Simulation summary

Crystal	Space group	Case	Theory	Result
CdGa2SiN4	I-42m, No. 121	at 10 GPa	DFT-PBEsol	lowest Γ-point phonon frequency excluding acoustic modes (imaginary reported as negative) 146.5 1/cm
Ti3Zn	P63/mmc	-	DFT-PBEsol	lowest Γ-point phonon frequency excluding acoustic modes (imaginary reported as negative) 115.8 1/cm
Cd3STe2	Imm2	-1% biaxial strain in the (001) plane	PET-OMAD-S+D3(BJ) (machine-learned potential)	lowest Γ-point phonon frequency excluding acoustic modes (imaginary reported as negative) 27.77 1/cm
BaZnSi	P6_3/mmc, No. 194	-	DFT-PBEsol	lowest Γ-point phonon frequency excluding acoustic modes (imaginary reported as negative) 66.57 1/cm
CsSiSe3	P-1, No. 2	-	PET-OMat-S+D3(BJ) (machine-learned potential)	lowest Γ-point phonon frequency excluding acoustic modes (imaginary reported as negative) 42.13 1/cm
BaMgCu2P2	P-3m1	-	DFT-HSE06	lowest Γ-point phonon frequency excluding acoustic modes (imaginary reported as negative) 74.13 1/cm
ZrPdAg	I4mm	-	PET-OMAD-S (machine-learned potential)	lowest Γ-point phonon frequency excluding acoustic modes (imaginary reported as negative) 132.5 1/cm
Ga2AlAs3	P3m1, No. 156	-	DFT-PBEsol	lowest Γ-point phonon frequency excluding acoustic modes (imaginary reported as negative) 57.76 1/cm; mean κ_lat (T = 300 K) 32.17 W/(m K); κph(300 K) perpendicular to the c axis 34.89 W/(m K); isotopically pure lattice thermal conductivity κ_pure at 300 K, averaged over x, y and z 32.60 W/(m K)